DFT results

| formula | space group | functional | remark | total magnetic moment [μB per formula unit] |
|---|---|---|---|---|
| W₁₇HfS₃₆ | P6̄m2, No. 187 | optB86b-vdW | - | 0.00 |
| PbFe₂ | P6₃/mmc, No. 194 | BLYP | another spin order may be lower | 4.46 |
| 1:2 ordered perovskite barium calcium tantalate | - | DFT-HSE06 | - | 0.00 |
| Na2Te2 | P63/mmc | r²SCAN+rVV10 | - | 0.00 |
| ZnLaSb | P4/nmm, No. 129 | DFT-r2SCAN | - | 0.00 |
| AuLiI₄ | P2₁/c, No. 14 | DFT-PBE | - | 0.00 |
| Ru₂CaAs₂ | I4/mmm, No. 139 | DFT-r2SCAN | - | 0.00 |
| Mg₃Eu₃Sb₄ | I4̄3d, No. 220 | PBE+U | - | 0.00 |